Calculated properties

compound, space group, functional, result
HfZrBiP, P-3m1, DFT-r2SCAN, average Hf Bader charge 1.59 e; average Zr Bader charge 1.55 e; average Bi Bader charge -1.17 e; average P Bader charge -1.98 e
Ir₄FeLa₂Ge₃, P-4m2, DFT-r2SCAN, average La Bader charge 1.62 e; average Fe Bader charge 0.53 e; average Ir Bader charge -1.12 e; average Ge Bader charge 0.24 e
Li₂FeP₂O₈, P-1, r²SCAN+U, average Li Bader charge 0.91 e; average Fe Bader charge 2.07 e; average P Bader charge 3.88 e; average O Bader charge -1.45 e
Y2CBr2, P-3m1, r²SCAN+rVV10, average Y Bader charge 1.89 e; average C Bader charge -2.31 e; average Br Bader charge -0.73 e
TmIrGe, Pnma, DFT-r2SCAN, average Tm Bader charge 1.65 e; average Ir Bader charge -1.44 e; average Ge Bader charge -0.21 e
ZnFe₄Y, F-43m, DFT-r2SCAN, average Y Bader charge 1.52 e; average Fe Bader charge -0.34 e; average Zn Bader charge -0.16 e
In₂Pd₄Hf₃, P-3m1, DFT-r2SCAN, average Hf Bader charge 1.46 e; average Pd Bader charge -1.11 e; average In Bader charge 0.04 e
MoTaCa₂O₆, P2₁/c, r²SCAN+U, average Ca Bader charge 1.60 e; average Ta Bader charge 2.98 e; average Mo Bader charge 1.98 e; average O Bader charge -1.36 e